anti-La2O3-type Mg3N2, (11-20) biaxial strain, ε = -3% / HSE06 / perpendicular strain ε⊥ along the (11-20) normal: 2.229 %
rhombohedral BaTiO3, (11-20) biaxial strain, ε = -0.8% / r2SCAN / perpendicular strain ε⊥ along the (11-20) normal: 0.354 %